Calculated properties

AgInAlSe4 in I-4 by r²SCAN+rVV10 => electric field gradient Vzz at Ag -0.79 ×10²¹ V/m², ηQ(Ag) 0.00, electric field gradient Vzz at In -4.47 ×10²¹ V/m², ηQ(In) 0.00, magnitude of the In quadrupole coupling constant 83.5 MHz, highest NQR transition frequency for In 13.9 MHz
Ce2PoO2 in I4/mmm by r2SCAN => Ce–O nearest-neighbor distance 2.37 Å, Ce–Po nearest-neighbor distance 3.60 Å
Ba2InF8 in P-1 by r²SCAN with spin–orbit coupling => magneto-crystalline anisotropy energy density K_MCA 0.018 MJ/m³, magnetocrystalline anisotropy energy 0.0096 meV per magnetic atom, spin magnetization 0.07 T
FrCs2TaO4 in I-42m by HSE06 => theoretical Eg^dir 4.605 eV
CuPdSbS3 in P212121, Sb vacancy, in the growth that favours it most by r²SCAN with HSE06 band edges (remark: further charges may be stable) => E_f(q = +1, EF = E_VBM) 1.36 eV, E_f(q = 0, EF = E_VBM) 1.86 eV, E_f(q = -1, EF = E_VBM) 2.36 eV, E_f(q = -2, EF = E_VBM) 2.86 eV, E_f(q = -3, EF = E_VBM) 3.90 eV
η-Hf3N2 in R-3m by r2SCAN => elastic tensor component C11 441 GPa, elastic tensor component C12 106 GPa, elastic tensor component C13 124 GPa, elastic tensor component C33 415 GPa, elastic tensor component C44 143 GPa, elastic tensor component C14 -25.5 GPa
EuRuRhGe2 in I-4m2 by r2SCAN => mean ε2 over 800–2500 nm (interband only, no Drude term) 24
CdScF5 in C2/c by r²SCAN shifted to the HSE06 gap => refractive index at 589 nm for light polarized along c 1.47, refractive index n along [010] at λ = 589 nm 1.50, n(589 nm) for E ⊥ bc 1.51
Ca3HfSn2N6 in P-3m1 by HSE06 => smallest vertical energy difference, up to 5 eV, between the electron band and the next band near the conduction band edge in HSE06 1.77 eV, HSE06-calculated limited DOS effective mass of electrons 1.22 m0
HfH2 on 6H-SiC(000-1) by r²SCAN with HSE06 band edges (remark: this method failed its lab check) => electron barrier height 1.46 eV, hole barrier height 1.45 eV
Zr5In4Ga in P4/mmm by r2SCAN => ε2^inter(0.5 eV) 53, ε2^inter(0.75 eV) 18, ε2^inter(1 eV) 16, ε2^inter(1.25 eV) 24, ε2^inter(1.5 eV) 20, ε2^inter(2 eV) 17
K2ThF7 in C2/c by r2SCAN => theoretical band gap 1.5 eV
MgMn3Cl8 in R-3m by HSE06 => largest sphere-integrated Mn moment magnitude 4.50 μ_B
AlInP2(112) [zincblende (110)]/ZnGa2O4(110) by r²SCAN+rVV10 with HSE06 band edges => valence-band edge of AlInP2 above that of ZnGa2O4 2.64 eV, conduction-band edge of AlInP2 above that of ZnGa2O4 0.40 eV
C16H12Cl4N2O2 in C2/c by r²SCAN+rVV10 => mean C Bader volume 9.2 Å3, mean H Bader volume 5.6 Å3, mean O Bader volume 16.0 Å3, mean N Bader volume 12.3 Å3, mean Cl Bader volume 29.3 Å3
Ca3GeO4Cl2 in Pnma by r2SCAN => electron effective mass m* 0.47 m0
P4/mmm TiAlN2(001) [rock salt (100)] on P42/mnm GeO2(100) by r²SCAN+rVV10 (remark: this method failed a lab check: work of separation) => ideal work of separation (W_sep) 2.33 J/m^2
Cs2Ho2HfTe6 in C2/m by r²SCAN+rVV10 => Hf–Te nearest-neighbor distance 2.91 Å, Ho–Te nearest-neighbor distance 3.05 Å, Cs–Te nearest-neighbor distance 3.75 Å
CuNb4Te2Se6 in C2/m by r²SCAN+rVV10 => volume scaling exponent of the magnetic moment 6.17, bulk modulus −V(∂P/∂V) 40.5 GPa
double perovskite Ba2CoReO6 by r²SCAN+U => absolute difference between majority- and minority-spin VBM energies 2.01 eV, absolute difference between majority- and minority-spin CBM energies 0.26 eV
GaVO4 in P3121 by G0W0 from r²SCAN (with r²SCAN's spin-orbit coupling added) => theoretical direct QP gap (G₀W₀+SOC) 6.04 eV, theoretical G0W0+SOC direct–fundamental gap difference 0.00 eV
SnGeSe2 in Pmc21, T/K = 300 by r²SCAN+rVV10 => phonon thermal conductivity in the a direction inside one 100 nm grain 2.8 W m-1 K-1, intragranular κ_lat along the b axis (grain size 100 nm) 1.1 W m-1 K-1, intragrain lattice thermal conductivity along c for a grain size of 100 nm 0.74 W m-1 K-1
Sc6GaAl3 in P21/m by r2SCAN => N(EF) 0.65 per eV per atom
scandium disilicide in Cmcm by r2SCAN => elastic tensor component C44 89.5 GPa, elastic tensor component C55 110 GPa, elastic tensor component C66 82.8 GPa